Computed values

DFT (r2SCAN) gives MgW2Ir3 (P4/mmm) an interband ε2 at 3 eV of 21 and an interband ε2 at 5 eV of 13.
r2SCAN+rVV10 predicts that Ba2La4Sb3N2 (I4/mmm) has an interband ε2 at 3 eV of 11 and an interband ε2 at 5 eV of 8.6.
DFT (r2SCAN) gives A15 tantalum an interband ε2 at 0.5 eV of 140, an interband ε2 at 0.75 eV of 77, an interband ε2 at 1 eV of 51, an interband ε2 at 1.25 eV of 46, an interband ε2 at 1.5 eV of 39 and an interband ε2 at 2 eV of 23.
DFT (r2SCAN) gives PdCuZn3 (Pnma) an interband ε2 at 3 eV of 9.6 and an interband ε2 at 5 eV of 6.1.
DFT (r2SCAN) gives Ca5Y3S8 (R-3m) an interband ε2 at 0.5 eV of 11, an interband ε2 at 0.75 eV of 2.4, an interband ε2 at 1 eV of 2.0, an interband ε2 at 1.25 eV of 1.7, an interband ε2 at 1.5 eV of 1.3 and an interband ε2 at 2 eV of 0.60.
DFT (r2SCAN) predicts that Rh3Se8 (R-3) has an interband ε2 at 0.5 eV of 6.9, an interband ε2 at 0.75 eV of 2.9, an interband ε2 at 1 eV of 4.8, an interband ε2 at 1.25 eV of 7.1, an interband ε2 at 1.5 eV of 12 and an interband ε2 at 2 eV of 17.
DFT (r2SCAN) gives Y2Ir2Cu (Immm) an interband ε2 at 0.5 eV of 51, an interband ε2 at 0.75 eV of 47, an interband ε2 at 1 eV of 29, an interband ε2 at 1.25 eV of 22, an interband ε2 at 1.5 eV of 18 and an interband ε2 at 2 eV of 16.
DFT (r2SCAN) predicts that Ba4Au3Bi (I4/mmm) has an interband ε2 at 3 eV of 5.4 and an interband ε2 at 5 eV of 4.3.